Within PBEsol+DMFT, the (001) facet of orthorhombic ScNiGa2 (Cmcm, No. 63) (slab thickness = 9.6 Å) is found to have an electronic specific heat coefficient of 6.860 mJ/(mol K²).
orthorhombic Pt4Co2PdNi (Amm2, No. 38) was studied in PBEsol+DMFT, where its electronic specific heat coefficient equals 134.40 mJ/(mol K²).